Calculated properties

Calculations on Ca5Al2As6 (space group Pbam) with r²SCAN yield a unit cell volume of 621.9 Å³ and a number of atoms in the cell of 26.
Calculations on LiTlO (space group R-3m) with DFT-LDA yield a conventional cell volume (hexagonal axes) of 255.6 Å³ and a number of atoms in the cell of 18.
Calculations on LiAuS2 (space group C2/m) with r²SCAN yield a conventional cell volume of 154.0 Å³ and a number of formula units Z of 2.
With MS0, we obtain for CsZn4P2As (space group P4/mmm) a unit-cell volume (8 atoms) of 177.1 Å³.
With PET-OMat-S (machine-learned potential), we obtain for ordered Mg0.5Cd0.5Te (space group P-4m2) a unit cell volume of 141.7 Å³ and a number of atoms in the cell of 4.
With HSE, we obtain for Lu4AlGa3C4 (space group Cm) a volume of the conventional unit cell of 366.9 Å³ and a number of atoms in the cell of 24.
Calculations on CoHf(BO3)2 (space group R-3) with r2SCAN+U yield a volume of the conventional unit cell (hexagonal axes, 30 atoms) of 295.8 Å³ and a volume per atom of 9.860 Å³.
Calculations on CoPTe (space group Pbca) with r2SCAN+rVV10 yield a volume of the conventional unit cell of 400.8 Å³ and a number of atoms in the cell of 24.
With r²SCAN, we obtain for La3Lu2Ga3O12 (space group Ia-3d) a unit cell volume (160 atoms) of 2218 Å³.
Calculations on HfCuIn (space group P63mc) with r²SCAN yield a cell volume of 111.4 Å³ and a number of atoms in the cell of 6.
With PET-OMat-S (machine-learned potential), we obtain for Ge3Si2C3 (space group Fmm2) a unit-cell volume (32 atoms) of 436.6 Å³.
With r2SCAN+rVV10, we obtain for Rb2Th2Se5 (space group Cmce) a cell volume (Z = 4) of 1102 Å³.
Calculations on ScTaMn4 (space group F-43m) with DFT-LDA yield a unit cell volume of 302.9 Å³ and a number of atoms in the cell of 24.
Calculations on NaIn2NpCl6 (space group C2/m) with r2SCAN+rVV10 yield a unit cell volume of 587.4 Å³, a number of formula units Z of 2 and a volume per atom of 29.37 Å³.
Calculations on CsLuScCAs (space group Pmm2) with PET-OMat-S (machine-learned potential) yield a volume of the conventional unit cell (Z = 1) of 156.2 Å³.
With r²SCAN, we obtain for CePdTl (space group P-62m) a unit cell volume (9 atoms) of 215.1 Å³.
With HSE, we obtain for AuAl (space group P-6m2) a volume of the unit cell (2 atoms) of 37.19 Å³ and a volume per atom of 18.60 Å³.
Calculations on Sr2Pd3 (space group P63/mmc) with r²SCAN yield a unit-cell volume of 235.0 Å³ and a number of atoms in the cell of 10.
Calculations on KBa3Ta4O12 (space group Im-3m) with r²SCAN yield a conventional cell volume (Z = 2) of 539.2 Å³.
With GGA-PBEsol, we obtain for CsCu2Cl3 (space group Cmcm) a unit cell volume of 612.4 Å³ and a number of formula units Z of 4.
With HSEsol, we obtain for RbPbSb (space group P63mc) a unit cell volume of 235.3 Å³ and a number of atoms in the cell of 6.
Calculations on BaCoFeAs2 (space group I-4m2) with MACE-MPA-0 (machine-learned potential) yield a unit cell volume of 197.7 Å³ and a number of formula units Z of 2.
With r²SCAN, we obtain for La8Si5ON14 (space group P-1) a unit cell volume of 816.5 Å³ and a number of formula units Z of 2.
Calculations on Sr2Pd4H (space group F-43m) with r²SCAN yield a unit-cell volume (28 atoms) of 513.5 Å³ and a volume per atom of 18.34 Å³.